{"formula": "CaTiSi2O7", "sg": "C2", "case": "n-type carriers", "xc": "r²SCAN + spin-orbit coupling", "remark": "The electrons are so heavy that they may hop rather than move in bands, which the calculation assumes", "Seebeck coefficient at 300 K and a carrier concentration of 1e+18 cm⁻³ [uV/K]": -768, "Seebeck coefficient at 300 K and a carrier concentration of 1e+19 cm⁻³ [uV/K]": -570, "Seebeck coefficient at 300 K and a carrier concentration of 1e+20 cm⁻³ [uV/K]": -372, "Seebeck coefficient at 300 K and a carrier concentration of 1e+21 cm⁻³ [uV/K]": -179}
{"formula": "kalicinite (KHCO3)", "case": "n-type carriers", "xc": "r²SCAN + spin-orbit coupling", "Seebeck coefficient at 300 K and a carrier concentration of 1e+18 cm⁻³ [uV/K]": -491, "Seebeck coefficient at 300 K and a carrier concentration of 1e+19 cm⁻³ [uV/K]": -295, "Seebeck coefficient at 300 K and a carrier concentration of 1e+20 cm⁻³ [uV/K]": -121, "Seebeck coefficient at 300 K and a carrier concentration of 1e+21 cm⁻³ [uV/K]": -36}